fergusonite LuTaO₄ [C2/c, monoclinic] by HSE06 → unit cell volume (Z = 4) 286.9 Å³, volume per atom 11.95 Å³
TiSn₃S₆Se₂ [C2, monoclinic] by PBEsol → unit cell volume 554.8 Å³, number of atoms in the cell 24
Mg₃Au₂In [Pmc2₁, orthorhombic] by r2SCAN → unit cell volume (12 atoms) 236.6 Å³
Ba₂YGaTe₅ [Cmc2₁, orthorhombic] by vdW-DF3-opt2 → unit cell volume 1255 Å³, number of atoms in the cell 36
W₅Nb₃ [P4̄m2, tetragonal] by PET-MAD-S 1.6 (machine-learned potential) → unit cell volume 135.9 Å³, number of formula units Z 1
Zr₄CoNi₃Ge₄ [I4̄2m, tetragonal] by SevenNet-0 (machine-learned potential) → unit cell volume (Z = 2) 381.4 Å³, volume per atom 15.89 Å³
HfTi₂NiPd₃As₄ [Pm, monoclinic] by r2SCAN → unit cell volume 182.9 Å³, number of formula units Z 1
K₄SnS₄ [P4̄3m, cubic] by PBEsol+D3(BJ) → unit cell volume (9 atoms) 250.1 Å³
Sc₂Cu₂S₂TeSe [Cm, monoclinic] by SevenNet-l3i5+D3(BJ) (machine-learned potential) → unit cell volume 318.5 Å³, number of formula units Z 2, volume per atom 19.91 Å³
Ru₄SiP [P2₁/m, monoclinic] by r2SCAN → unit cell volume (12 atoms) 158.9 Å³
Sc5Ag4In [P4/mmm] by vdW-DF3-opt1 → unit cell volume 198.0 Å³, number of formula units Z 1, volume per atom 19.80 Å³
MoSeS [P-3m1] by GFN1-xTB (tight binding) (remark: doubtful: it relaxed to a cell whose proportions differ from the given one's by over 8%) → unit cell volume (Z = 4) 227.9 Å³
SnGeSe2 [Cm] by revPBE → unit cell volume (8 atoms) 225.1 Å³
CoCuAl2 [Cmme] by HSEsol → unit cell volume 189.7 Å³, number of formula units Z 4
HfZrS₄ [P2/m, monoclinic] by r2SCAN+D3(BJ) → unit cell volume (12 atoms) 273.6 Å³
Ba₄Ag₃Mn₂O₄S₄ [Ibam, orthorhombic] by r2SCAN → unit cell volume 1316 Å³, number of formula units Z 4
Y₃Fe₄Rh₂Si₆ [I4/mmm, tetragonal] by r2SCAN → unit cell volume 477.6 Å³, number of formula units Z 2, volume per atom 15.92 Å³
zinc-blende AlSb by PBE+D3 → unit cell volume 239.0 Å³, number of atoms in the cell 8
Na3FeCrV3O12 [Ia-3] by r2SCAN → unit cell volume (Z = 8) 1858 Å³
Pb2ZrSn4F16 [C2/c] by r2SCAN+rVV10 → unit cell volume (Z = 4) 1463 Å³
BaSr₃In₄O₁₀ [P1, triclinic] by SevenNet-0 (machine-learned potential) → unit cell volume 298.1 Å³, number of atoms in the cell 18
LuCd₂Sn [P4/mmm, tetragonal] by r2SCAN+rVV10 → unit cell volume 89.56 Å³, number of formula units Z 1
CdHgS₂ [R3m, rhombohedral] by PBEsol → unit cell volume (hexagonal axes) 301.9 Å³, number of atoms in the cell 12
Ba2Mg2CuP3 [P63/mmc] by r2SCAN+rVV10 → unit cell volume (Z = 2) 386.4 Å³
YAlO3 [R3m] by PBE → unit cell volume (hexagonal axes, Z = 3) 181.0 Å³, volume per atom 12.06 Å³
Ga₂Al₂SbAs₃ [Cm, monoclinic] by GFN1-xTB (tight binding) → unit cell volume 381.9 Å³, number of atoms in the cell 16
FePtBi6 [C2/m] by PET-OMat-S (machine-learned potential) → unit cell volume (32 atoms) 931.9 Å³
MoFeCo₄Ga₂ [R3̄m, rhombohedral] by r2SCAN → unit cell volume (hexagonal axes) 288.5 Å³, number of formula units Z 3
Ta₅Al₃B [P6₃/mcm, hexagonal] by r2SCAN → unit cell volume (18 atoms) 280.6 Å³
Hf₆Nb₄₃Ge₂₃ [Pm, monoclinic] by r2SCAN → unit cell volume 1257 Å³, number of formula units Z 1, volume per atom 17.46 Å³
Sn3SeTe2 [C2/c] by PET-OMAD-S (machine-learned potential) → unit cell volume 705.7 Å³, number of formula units Z 4
CoNiSn [P-62m] by HSE06 → unit cell volume (9 atoms) 122.6 Å³, volume per atom 13.62 Å³